DFT results

Hf5AgSn3 (P6_3/mcm, #193) by PBEsol -> E_f -0.4 eV atom⁻¹
In3S4 (C2/m, #12) by r²SCAN -> E_f -0.7 eV atom⁻¹
pyrochlore La2Hf2O7 (Fd-3m) by r2SCAN0 -> E_f -3.9 eV atom⁻¹
Ca2Ni5B4 (C2/m, #12) by r²SCAN -> E_f -0.4 eV atom⁻¹